First-principles data

Task: estimate the r2SCAN result for the 121Sb Mössbauer spectrum of Y4Rh7Sb6 (space group Im-3m).
Answer: isomer shift at Sb nuclei (InSb standard) 1.60 mm/s, Mössbauer quadrupole coupling of antimony -4.13 mm/s, zz component of the Sb electric-field-gradient tensor in its principal axis system 9.42 ×10²¹ V/m² and asymmetry parameter η of the Sb EFG tensor 0.00

Task: estimate the r2SCAN+rVV10 result for the 121Sb Mössbauer spectrum of SrSb2S4 (space group Cmcm).
Answer: isomer shift at Sb nuclei (InSb standard) -8.29 mm/s, Mössbauer quadrupole coupling of antimony 1.83 mm/s, zz component of the Sb electric-field-gradient tensor in its principal axis system -4.17 ×10²¹ V/m² and asymmetry parameter η of the Sb EFG tensor 0.17